DFT results

| crystal | space group | functional | result |
|---|---|---|---|
| IrRh3 | I4/mmm | DFT-r2SCAN | elastic shear modulus 183 GPa; elastic modulus 458 GPa; negative ratio of transverse to axial strain 0.25; calculated density 15 g/cm^3; bulk modulus of elasticity 308 GPa; elastic anisotropy index Aᵁ 0.27 |
| ZnCuZr2 | P4/mmm | DFT-r2SCAN | elastic shear modulus 24.8 GPa; elastic modulus 69.6 GPa; negative ratio of transverse to axial strain 0.40; calculated density 7.25 g/cm^3; bulk modulus of elasticity 118 GPa; elastic anisotropy index Aᵁ 2.7 |
| BaCu2Al | R-3m | DFT-r2SCAN | elastic shear modulus 22 GPa; elastic modulus 59 GPa |
| RhInSr2O6 | P21/c | DFT-r2SCAN | elastic shear modulus 63.5 GPa; elastic modulus 167 GPa; negative ratio of transverse to axial strain 0.32; calculated density 6.23 g/cm^3; bulk modulus of elasticity 152 GPa; elastic anisotropy index Aᵁ 0.13 |
| AlAu4Mg3 | P4/mmm | DFT-r2SCAN | elastic shear modulus 33.6 GPa; elastic modulus 90.9 GPa; negative ratio of transverse to axial strain 0.35; calculated density 10.8 g/cm^3; bulk modulus of elasticity 102 GPa; elastic anisotropy index Aᵁ 2.5 |
| CoNi3Al4 | P4/mmm | DFT-r2SCAN | elastic shear modulus 94.7 GPa; elastic modulus 241 GPa; negative ratio of transverse to axial strain 0.27; calculated density 6.10 g/cm^3; bulk modulus of elasticity 177 GPa; elastic anisotropy index Aᵁ 1.2 |
| Co12Hf2Si7 | P-6 | DFT-r2SCAN | elastic shear modulus 99.1 GPa; elastic modulus 258 GPa; negative ratio of transverse to axial strain 0.30; calculated density 8.45 g/cm^3; bulk modulus of elasticity 214 GPa; elastic anisotropy index Aᵁ 0.30 |
| TcVN | P4/nmm | DFT-r2SCAN | elastic shear modulus 180 GPa; elastic modulus 445 GPa |
| Sn3In2ZnAu4 | P3m1 | DFT-r2SCAN | elastic shear modulus 19.1 GPa; elastic modulus 53.1 GPa; negative ratio of transverse to axial strain 0.39; calculated density 10.5 g/cm^3; bulk modulus of elasticity 79.8 GPa |
| VZrP | P4/nmm | DFT-r2SCAN | elastic shear modulus 76.5 GPa; elastic modulus 201 GPa; negative ratio of transverse to axial strain 0.32; calculated density 6.24 g/cm^3; bulk modulus of elasticity 183 GPa; elastic anisotropy index Aᵁ 6.3 |
| Au2Ho | I4/mmm | DFT-r2SCAN | elastic shear modulus 42.9 GPa; elastic modulus 114 GPa; negative ratio of transverse to axial strain 0.33; calculated density 15.1 g/cm^3; bulk modulus of elasticity 112 GPa; elastic anisotropy index Aᵁ 0.86 |
| PbZr2Ce | Cmcm | DFT-r2SCAN | elastic shear modulus 35 GPa; elastic modulus 89 GPa |